Compound, Symmetry, Theory, Remark, Result
InGeSbO₆, P4₂nm, r²SCAN, signs depend on the cell's orientation, ions' part of the Pockels coefficient (r33) 0.05 pm/V; ions' part of the Pockels coefficient (r13) -0.08 pm/V; ions' part of the Pockels coefficient (r51) -0.04 pm/V
YP₃O₉, Cc, r²SCAN, signs depend on the cell's orientation, ions' part of the Pockels coefficient (r42) -0.43 pm/V; ions' part of the Pockels coefficient (r23) -0.36 pm/V; ions' part of the Pockels coefficient (r11) -0.21 pm/V; ions' part of the Pockels coefficient (r33) 0.22 pm/V; ions' part of the Pockels coefficient (r13) 0.26 pm/V; ions' part of the Pockels coefficient (r21) -0.24 pm/V
ZnCdSe₂, P3m1, r2SCAN and r2SCAN+rVV10, signs depend on the cell's orientation, ions' part of the Pockels coefficient (r33) -0.46 pm/V; ions' part of the Pockels coefficient (r51) 0.39 pm/V; ions' part of the Pockels coefficient (r13) 0.17 pm/V; ions' part of the Pockels coefficient (r22) -0.16 pm/V
CsPO2N2H4, P43212, r²SCAN, signs depend on the cell's orientation, ions' part of the Pockels coefficient (r41) 0.06 pm/V
MoO₃, Pc, r2SCAN and r2SCAN+rVV10, signs depend on the cell's orientation, ions' part of the Pockels coefficient (r11) -27.2 pm/V; ions' part of the Pockels coefficient (r42) 22.8 pm/V; ions' part of the Pockels coefficient (r33) 20.8 pm/V; ions' part of the Pockels coefficient (r23) 14.4 pm/V; ions' part of the Pockels coefficient (r13) -7.85 pm/V; ions' part of the Pockels coefficient (r31) 5.69 pm/V
chalcopyrite CuBS₂, -, r²SCAN, signs depend on the cell's orientation, ions' part of the Pockels coefficient (r41) -0.27 pm/V; ions' part of the Pockels coefficient (r63) 0.13 pm/V
Ga3AlSb4, P-43m, r2SCAN and r2SCAN+rVV10, signs depend on the cell's orientation, ions' part of the Pockels coefficient (r41) 0.94 pm/V
irarsite (IrAsS), P213, r²SCAN, signs depend on the cell's orientation, ions' part of the Pockels coefficient (r41) 0.04 pm/V